Simulation summary

- β-AgI: PET-OMat-S (machine-learned potential) cell volume (4 atoms) 145.6 Å³
- BaIn2Te4 (I422, No. 97): HSEsol conventional cell volume 511.3 Å³, number of formula units Z 2
- Al2TeSe (R3m, No. 160): PBEsol+D3(BJ) unit cell volume (hexagonal axes) 313.5 Å³, number of formula units Z 3
- Ti6Al2C (P4/mmm, No. 123): GGA-PBEsol unit cell volume 135.6 Å³, number of formula units Z 1
- Cs3RbOI2 (Immm, No. 71): AM05 unit cell volume 613.0 Å³, number of atoms in the cell 14
- In4AlSb3P2 (Cm): optB86b-vdW cell volume 603.3 Å³, number of formula units Z 2
- Ba7Bi3O2 (I4/mmm, No. 139): GGA-PBEsol cell volume V (Z = 2) 815.4 Å³
- Na3Cr2MoO6 (C2/m): r²SCAN cell volume 252.7 Å³, number of formula units Z 2
- PbGeSi2N4O2 (P1, No. 1): MACE-MPA-0 (machine-learned potential) volume of the unit cell (10 atoms) 144.7 Å³, volume per atom 14.47 Å³
- SiO2 (I41/amd, No. 141): GGA-PBEsol volume of the unit cell 103.8 Å³, number of atoms in the cell 12, volume per atom 8.651 Å³
- Rh2CoGa (I4/mmm, No. 139): r²SCAN cell volume V (16 atoms) 211.0 Å³, volume per atom 13.19 Å³
- Cs4Zr6BBr17 (P-421m, No. 113): r²SCAN+rVV10 conventional cell volume 1812 Å³, number of formula units Z 2
- Y3Ni8Ge8 (P4/mmm, No. 123): r²SCAN cell volume (Z = 1) 288.6 Å³
- Ti3SiC (Pm-3m, No. 221): r²SCAN volume of the conventional unit cell 69.59 Å³, number of atoms in the cell 5
- rock-salt YAs: GGA-PBE unit cell volume (8 atoms) 197.8 Å³
- Ga2Al4AsBi5 (P3m1, No. 156): MACE-MPA-0 (machine-learned potential) unit cell volume (Z = 1) 375.2 Å³, volume per atom 31.27 Å³
- AlB2-type ScB2 (P6/mmm, No. 191): r²SCAN+D3(BJ) unit-cell volume 29.75 Å³, number of atoms in the cell 3
- H12CuPbN2O6 (P-1): rev-vdW-DF2 conventional cell volume 177.4 Å³, number of atoms in the cell 22
- CsBiS2 (R3m): HSE unit-cell volume (hexagonal axes, Z = 3) 367.0 Å³, volume per atom 30.59 Å³
- AgAl (P4mm, No. 99): PET-OMat-S (machine-learned potential) cell volume V 135.4 Å³, number of formula units Z 4
- InAlSi2 (P4/mmm, No. 123): LDA cell volume V 71.78 Å³, number of formula units Z 1
- YGaN2 (P3m1, No. 156): GGA-PBEsol unit-cell volume (4 atoms) 58.48 Å³
- Fe6IrAl (C2/m, No. 12): r²SCAN volume of the unit cell 199.6 Å³, number of atoms in the cell 16, volume per atom 12.47 Å³
- Al2O3 (P21/m, No. 11): r²SCAN volume of the conventional unit cell (30 atoms) 307.2 Å³, volume per atom 10.24 Å³